Calculated properties

formula  space group  theory  result
BaRu₄Ge₄  I4/m, no. 87  r²SCAN  ρλ product along the least favorable axis 24.4 ×10⁻¹⁶ Ω m²
LaAu₅Zn  I4̄m2, no. 119  r²SCAN  ρλ product along the least favorable axis 18.4 ×10⁻¹⁶ Ω m²
Zr₃Fe₈Ir  R3m, no. 160  r²SCAN  ρλ product along the least favorable axis 30.5 ×10⁻¹⁶ Ω m²; transport spin polarisation 20 %
La2Ni2Ga  P4/mbm  r²SCAN  ρλ product along the least favorable axis 17.6 ×10⁻¹⁶ Ω m²